bismuth cobalt fluoride (BiCoF₆) (P-1) by HSE06 => calculated band gap 2.63 eV
Mn₂OF₂ (C2/c) by r²SCAN+U => calculated direct gap Eg^dir 2.18 eV